When the nickel rhodium germanide Ni2RhGe (Fmmm) is calculated with r²SCAN, the distance to the convex hull is 57 meV per atom, the cohesive energy Ec is 4.92 eV/atom, the density of states at the Fermi level is 0.52 per eV per atom, the unrenormalised electronic heat capacity coefficient is 4.92 mJ/(mol K²) and the ρ is 10.02 g/cc.
We ran r²SCAN on intermetallic MgNiPdZn (I-4m2) and found that its distance to the convex hull is 90 meV per atom, its cohesive energy Ec is 3.38 eV/atom, its density of states at the Fermi level is 0.24 per eV per atom, its unrenormalised electronic heat capacity coefficient is 2.28 mJ/(mol K²) and its ρ is 7.76 g/cc.
We ran r²SCAN on Zr2PdSi2 (C2/m) and found that its distance to the convex hull is 34 meV per atom, its cohesive energy Ec is 5.95 eV/atom, its density of states at the Fermi level is 0.42 per eV per atom, its unrenormalised electronic heat capacity coefficient is 4.90 mJ/(mol K²) and its ρ is 6.71 g/cc.
We ran r²SCAN on intermetallic Mn3Pd2Pt3 (Cmmm) and found that its distance to the convex hull is 15 meV per atom, its cohesive energy Ec is 4.94 eV/atom, its density of states at the Fermi level is 0.48 per eV per atom, its unrenormalised electronic heat capacity coefficient is 9.12 mJ/(mol K²), its ρ is 13.49 g/cc and its formation energy with SOC is -0.558 eV/atom.
We ran r²SCAN on the ytterbium nickel silicide YbNiSi2 (Cmcm) and found that its distance to the convex hull is 0.0 meV per atom, its cohesive energy Ec is 4.77 eV/atom, its density of states at the Fermi level is 0.59 per eV per atom, its unrenormalised electronic heat capacity coefficient is 5.60 mJ/(mol K²), its ρ is 7.48 g/cc and its formation energy with SOC is -0.780 eV/atom.
When intermetallic Sr2Ca6Ni (Fm-3m) is calculated with r²SCAN, the distance to the convex hull is 18 meV per atom, the cohesive energy Ec is 2.32 eV/atom, the density of states at the Fermi level is 0.59 per eV per atom, the unrenormalised electronic heat capacity coefficient is 12.51 mJ/(mol K²) and the ρ is 2.13 g/cc.
When intermetallic BaPtIn (C2/m) is calculated with r²SCAN, the distance to the convex hull is 18 meV per atom, the cohesive energy Ec is 4.18 eV/atom, the density of states at the Fermi level is 0.63 per eV per atom, the unrenormalised electronic heat capacity coefficient is 4.47 mJ/(mol K²), the ρ is 8.46 g/cc and the formation energy with SOC is -0.782 eV/atom.
When perovskite LiNiH3 is calculated with r²SCAN, the distance to the convex hull is 0.0 meV per atom, the cohesive energy Ec is 2.93 eV/atom, the density of states at the Fermi level is 0.14 per eV per atom, the unrenormalised electronic heat capacity coefficient is 1.65 mJ/(mol K²) and the ρ is 3.43 g/cc.